Simulation summary

YbCuSb [P6_3/mmc], 121Sb Mössbauer parameters
functional: r²SCAN
antimony isomer shift referenced to InSb: 2.28 mm/s
Sb quadrupole coupling constant: 3.21 mm/s
EFG tensor eigenvalue Vzz for Sb: -7.32 ×10²¹ V/m²
(Vxx − Vyy)/Vzz at the Sb site: 0.00

La3SbTe2 [Immm], 121Sb Mössbauer parameters
functional: r2SCAN+rVV10
antimony isomer shift referenced to InSb: 1.21 mm/s
Sb quadrupole coupling constant: -1.17 mm/s
EFG tensor eigenvalue Vzz for Sb: 2.67 ×10²¹ V/m²
(Vxx − Vyy)/Vzz at the Sb site: 0.55